Computed values

| formula | space group | theory | constant-pressure heat capacity Cp at 300 K computed with the r2SCAN functional [J/(mol K)] | measured |
|---|---|---|---|---|
| BaSiF6 | R-3m | r²SCAN, quasi-harmonic to first order, at constant pressure, with the electrons' part, if any | 157.6 | - |
| Ba3Lu4O9 | R3 | r²SCAN, quasi-harmonic to first order, at constant pressure, with the electrons' part, if any | 347 | - |
| Mg₃Ni₂₀P₆ | Fm3̄m | r²SCAN, quasi-harmonic to first order, at constant pressure, with the electrons' part, if any | 661 | - |
| Hf₄Al₃ | P6/mmm | r²SCAN, quasi-harmonic to first order, at constant pressure, with the electrons' part, if any | 165.2 | - |
| Rb₄Au₂O | I4/mmm | r²SCAN, quasi-harmonic to first order, at constant pressure, with the electrons' part, if any | 177.1 | - |
| Mg₃Pd₂AuH₃ | P3̄m1 | r²SCAN, quasi-harmonic to first order, at constant pressure | 180.9 | - |
| Cu₆P₂S | I4/mmm | r²SCAN, quasi-harmonic to first order, at constant pressure, with the electrons' part, if any | 223.2 | - |
| RbAl₃P₆O₂₀ | C222₁ | r²SCAN, quasi-harmonic to first order, at constant pressure, with the electrons' part, if any | 462 | - |
| InS | Pnnm | r²SCAN, quasi-harmonic to first order, at constant pressure | 46.4 | heat capacity 49.5 J/(mol K) |
| half-Heusler YPdSb | F4̄3m | r²SCAN, quasi-harmonic to first order, at constant pressure, with the electrons' part, if any | 73.5 | - |
| SrBrCl | P6̄2m | r²SCAN, quasi-harmonic to first order, at constant pressure | 76.2 | - |
| ReAlSi | I4mm | r²SCAN, quasi-harmonic to first order, at constant pressure, with the electrons' part, if any | 64.2 | - |
| SrSiF₆ | R3̄m | r²SCAN, quasi-harmonic to first order, at constant pressure | 157.6 | - |
| BaZr(BO₃)₂ | R3̄ | r²SCAN, quasi-harmonic to first order, at constant pressure | 165 | - |
| Th₂Ir₃Al₉ | Cmcm | r²SCAN, quasi-harmonic to first order, at constant pressure, with the electrons' part, if any | 315 | - |
| 2H-LiNbS2 | P63/mmc | r²SCAN, quasi-harmonic to first order, at constant pressure | 87.2 | - |
| TmNiSn | Pnma | r²SCAN, quasi-harmonic to first order, at constant pressure, with the electrons' part, if any | 74.7 | - |
| Na₂Pd₄TlIn | P4/mmm | r²SCAN, quasi-harmonic to first order, at constant pressure, with the electrons' part, if any | 201.6 | - |